Calculated properties

r2SCAN+U run on Ca2MnWO6 (space group P21/c) finished: mean combined spin moment of each Mn atom and the polarization it induces = 5 μB
DFT-r2SCAN run on copper vanadium oxide (CuV4O11) (space group Cm) finished: mean combined spin moment of each Cu atom and the polarization it induces = 1 μB